DFT results

formula, space group, system, theory, result
CaGa2SiN4, I-42m, "(100) surface, t_film = 7.4 Å", DFT-HSE06, surface formation energy 2.4 J/m^2
CaBiMgO4, Imma, -, DFT-r2SCAN, 6s-projected electron count per Bi site in the occupied bands 1.4; E_F-referenced center of mass of the occupied Bi 6s partial DOS -9.41 eV; 6p-projected electron count per Bi site in the occupied bands 1.2; E_F-referenced center of mass of the occupied Bi 6p partial DOS -5.26 eV; 2p-projected electron count per O site in the occupied bands 5.2; E_F-referenced center of mass of the occupied O 2p partial DOS -3.50 eV
C2H11N2O4P, P21/c, -, r²SCAN+rVV10, energy above the convex hull 61 meV per atom; energy of cohesion 4.13 eV/atom; ρ 1.62 g/cm^3
TiVO3, R-3, at 600 K, r²SCAN+U, median MFP of heat-carrying phonons 24 nm; median v_g (heat carriers) 4.1 km s⁻¹; median relaxation time of heat-carrying phonons 4.7 ps
V2O5, P4/n, (001) surface, DFT-r2SCAN, surface formation energy 0.1 J/m^2
Rh2CuB, Cmcm, -, DFT-r2SCAN, EFG tensor eigenvalue V_zz for Rh -2.75 ×10²¹ V/m²; rhodium electric field gradient (EFG) asymmetry parameter 0.40; EFG tensor eigenvalue V_zz for Cu -0.56 ×10²¹ V/m²; copper electric field gradient (EFG) asymmetry parameter 0.51; Cu quadrupolar coupling magnitude 2.96 MHz; highest-frequency Cu NQR line 1.54 MHz
LaTa3O9, P21/m, -, DFT-r2SCAN, "bulk modulus divided by modulus of rigidity 1.57; longitudinal elastic wave velocity (v_l) 5.66 km s⁻¹; shear sound velocity 3.32 km s⁻¹; Debye-averaged speed of sound 3.69 km s⁻¹; T_D 465 K; κ_ph,min 1.2 W/mK"
LaRh2SnP, P4/nmm, -, DFT-r2SCAN, PDOS(E_F) of lanthanum 5d orbitals per eV per atom of La 0.58; PDOS(E_F) of lanthanum 4f orbitals per eV per atom of La 0.069; PDOS(E_F) of rhodium 4d orbitals per eV per atom of Rh 0.62; PDOS(E_F) of tin 5s orbitals per eV per atom of Sn 0.039; PDOS(E_F) of tin 5p orbitals per eV per atom of Sn 0.27; PDOS(E_F) of phosphorus 3p orbitals per eV per atom of P 0.41
Cu2CdSiSSe3, Cm, -, PET-OMat-S (machine-learned potential), V/N 22 Å3/atom
Cu2NiO4, C2/m, -, r²SCAN+U shifted to the HSE06 gap, calculated onset energy in excess of the band gap E_g 0.37 eV; direct absorption onset at α = 10 μm⁻¹ 2.09 eV; absorption coefficient at 589 nm from direct transitions 11 per μm; η_max of an ideal 0.5 μm thick solar cell (direct transitions only) 18.6 %
V3CN2, Amm2, -, DFT-r2SCAN, "near-Fermi-level density of states (DOS, window half-width ≈ 0.2 eV) 0.262 states/eV per atom; direction-averaged Drude plasma frequency 3.282 eV; direction-averaged ρλ 18.10 10⁻¹⁶ Ω m²"
Ti2PS2, C2/m, -, rVV10, V/N 18 Å3/atom